Computed values

| Compound | Space group | Method | Result |
|---|---|---|---|
| C11H10N2O3 | P-1, No. 2 | r2SCAN+rVV10 | formation enthalpy -0.06 eV/atom |
| Mg2Pd2Bi | P4/mbm, No. 127 | DFT-r2SCAN | Pd quadrupolar coupling constant CQ (absolute value) 28.9 MHz; highest nuclear quadrupole resonance frequency of palladium 8.53 MHz; EFG Vzz (Bi) 22.3 ×10²¹ V/m²; EFG asymmetry parameter η at the Bi site 0.00; Bi quadrupolar coupling constant CQ (absolute value) 228 MHz; highest nuclear quadrupole resonance frequency of bismuth 38.0 MHz |